r2SCAN meta-GGA gives Ag3Sb (space group Pmmn) a cell volume (8 atoms) of 156.0 Å³. DFT (PBEsol) predicts that VMoNi$_8$ (space group P4/m) has a cell volume of 109.6 Å³, a number of atoms in the cell of 10 and a volume per atom of 10.96 Å³.